DFT results

[rev-vdW-DF2] RuTeCl (P-1), P-1 order with 54% unlike pairs (remark: doubtful: two programs disagree under rev-vdW-DF2): energy relative to the C2/m order = -26.55 meV/atom